With PBEsol, we obtain for CuZnMg5Ca [Imm2] a unit cell volume of 348.8 Å³ and a number of atoms in the cell of 16.
Calculations on Zn3S2Se [Cm] with PET-OMAD-S (machine-learned potential) yield a unit cell volume of 485.3 Å³, a number of formula units Z of 4 and a volume per atom of 20.22 Å³.
With TM, we obtain for B35 iron monogermanide a unit cell volume of 83.32 Å³ and a number of formula units Z of 3.
With r2SCAN, we obtain for AgPd6Ba2Ge [C2/m] a unit cell volume of 444.4 Å³ and a number of atoms in the cell of 20.